Simulation summary

Calculations on NaP₃O₈ (C2/m) (under uniaxial strain of -3% in the [001] direction, other dimensions fixed) with G0W0+BSE yield a binding energy of the lowest direct exciton of 1.441 eV and a refractive index at 589 nm with excitons of 1.605.

Calculations on a (001)-oriented surface of ScAgSe₂ (P2₁2₁2₁) (6.5 Å thick film) with HSE06+BSE yield a binding energy of the lowest direct exciton of 0.901 eV and an energy of the lowest bright exciton of 2.016 eV.

With HSE06+BSE, we obtain for Li₆UO₆ (R3̄m) (remark: doubtful) a binding energy of the lowest direct exciton of 2.257 eV.

Calculations on C6F4I2 (P21/c) with HSE06+BSE yield a binding energy of the lowest direct exciton of 1.428 eV and an energy of the lowest bright exciton of 3.130 eV.

Calculations on BeCN₂ (I4̄2d) with G0W0+BSE yield a binding energy of the lowest direct exciton of 1.059 eV, an energy of the lowest bright exciton of 5.885 eV and a refractive index at 589 nm with excitons of 1.920.

With HSE06+BSE, we obtain for RbH2SI (Pmma) a binding energy of the lowest direct exciton of 1.480 eV and a refractive index at 589 nm with excitons of 1.887.

Calculations on β-BeO (+1.2% isotropic strain within the (100) plane) with HSE06+BSE yield a binding energy of the lowest direct exciton of 0.706 eV, an energy of the lowest bright exciton of 8.233 eV and a refractive index at 589 nm with excitons of 1.759. Measurements on unstrained BeO (hexagonal, P63mc) find a refractive index of 1.719 (293 K). Measurements on unstrained BeO (wurtzite, P63mc) find an exciton binding energy of 0.175 eV.

Calculations on LuO₂ (C2/m) with HSE06+BSE (remark: doubtful) yield a binding energy of the lowest direct exciton of 1.605 eV, an energy of the lowest bright exciton of 4.328 eV and a refractive index at 589 nm with excitons of 2.059.